Computed values

RhAs2 [P21/c] by DFT-r2SCAN → volume of the unit cell (Z = 4) 209.6 Å³
AlLaCa2O [No. 123] by MACE-MPA-0 (machine-learned potential) → volume of the unit cell (5 atoms) 118.8 Å³
Ga2Fe3Ti [No. 123] by PET-OMat-S (machine-learned potential) → volume of the conventional unit cell 74.69 Å³, number of atoms in the cell 6
ilmenite-type MgGeO3 [R-3] by r2SCAN+D3(BJ) → unit cell volume (hexagonal axes, Z = 6) 287.9 Å³
CdCu2SiTeS3 [No. 8] by DFT-HSE06 → cell volume V (16 atoms) 343.0 Å³, volume per atom 21.44 Å³
Pd2EuGe [No. 62] by DFT-r2SCAN → cell volume (Z = 4) 308.3 Å³
HfGeN2O [No. 9] by DFT-r2SCAN → unit-cell volume 340.1 Å³, number of atoms in the cell 20, volume per atom 17.01 Å³
Pb2Zn2S3Se [R-3m] by DFT-HSE06 → unit cell volume (hexagonal axes, 24 atoms) 520.3 Å³, volume per atom 21.68 Å³
InScS2 [No. 166] by optB88-vdW → unit cell volume (hexagonal axes, Z = 3) 273.0 Å³
Tl2Fe3B2 [No. 65] by MACE-MPA-0 (machine-learned potential) → volume of the unit cell (14 atoms) 185.2 Å³
Sc2CO [No. 187] by DFT-PBEsol → unit cell volume 55.05 Å³, number of atoms in the cell 4
rock-salt LaTe [Fm-3m] by RPBE → cell volume V 280.6 Å³, number of formula units Z 4, volume per atom 35.07 Å³
GaAl4N5 [R3m] by DFT-PBEsol → volume of the unit cell (hexagonal axes) 319.8 Å³, number of formula units Z 3
ZnMgSi2P4 [No. 82] by DFT-r2SCAN → conventional cell volume 317.5 Å³, number of formula units Z 2, volume per atom 19.84 Å³
brownmillerite Al2Ca2O5 by DFT-r2SCAN → cell volume V 407.5 Å³, number of formula units Z 4
NaGdSiS4 [P212121] by DFT-r2SCAN → volume of the conventional unit cell (28 atoms) 683.2 Å³
Sn2Zn2MgSe5 [No. 160] by PET-OMat-S (machine-learned potential) → volume of the unit cell (hexagonal axes, 30 atoms) 691.9 Å³, volume per atom 23.06 Å³
SbPSe [No. 129] by DFT (LDA) → unit-cell volume (6 atoms) 126.4 Å³, volume per atom 21.06 Å³
VMn2S3 [No. 57] by r2SCAN+rVV10 → volume of the conventional unit cell (Z = 12) 1176 Å³
AlMn2WB4 [No. 47] by DFT (LDA) → unit-cell volume 70.36 Å³, number of formula units Z 1
BiMgS2Br [No. 12] by DFT (LDA) → unit cell volume (Z = 4) 457.1 Å³
In5PAsSb3 [No. 160] by DFT-r2SCAN → cell volume (hexagonal axes) 957.1 Å³, number of formula units Z 3, volume per atom 31.90 Å³
HoClF2 [P42/mnm] by DFT-r2SCAN → volume of the conventional unit cell 337.6 Å³, number of atoms in the cell 16, volume per atom 21.10 Å³
D019 AlTi3 by PET-OMat-S (machine-learned potential) → cell volume V 133.9 Å³, number of formula units Z 2, volume per atom 16.74 Å³
LBO (LiB3O5) by DFT-PBEsol → unit cell volume 321.8 Å³, number of atoms in the cell 36
TiMnGa4 [P4/mmm] by DFT-r2SCAN → volume of the conventional unit cell 103.9 Å³, number of formula units Z 1, volume per atom 17.31 Å³
GaPt2Lu [No. 63] by DFT-r2SCAN → cell volume V 278.9 Å³, number of formula units Z 4
ZrHf3O2Te2 [No. 156] by MS-B86bl → unit-cell volume 139.1 Å³, number of formula units Z 1, volume per atom 17.39 Å³
PtCo5Te12 [No. 12] by r2SCAN+rVV10 → cell volume V 846.7 Å³, number of atoms in the cell 36, volume per atom 23.52 Å³
AlLaS3 [No. 62] by r2SCAN+rVV10 → conventional cell volume 396.8 Å³, number of atoms in the cell 20
AlTi2HfN [No. 63] by DFT-r2SCAN → conventional cell volume (Z = 4) 295.0 Å³
MgHf5N5 [C2/m] by DFT-r2SCAN → volume of the unit cell 272.8 Å³, number of formula units Z 2, volume per atom 12.40 Å³